Computed values

## ThNiSn (F-43m)
DFT-r2SCAN results
unit cell volume (12 atoms): 282.5 Å³

## orthorhombic ScGaAlN3 (Imm2, no. 44)
DFT-PBEsol results
unit cell volume (12 atoms): 116.6 Å³